First-principles data

At the r²SCAN level, Cu3As [Pmmn] shows a tensile modulus of 89 GPa.
According to r2SCAN+rVV10, a-C-N-Si-H (28 at.% N, 26 at.% Si and 18 at.% H, balance C, density 2.897 g/cm³) (remark: a learned potential made the glass) has a tensile modulus of 268.345 GPa, a mean coordination number (MCN) of 3.511, an average distance between bonded atoms of 1.694 angstrom, a formation energy relative to the pure elements of -0.381 eV per atom and a pressure P of 9.355 GPa.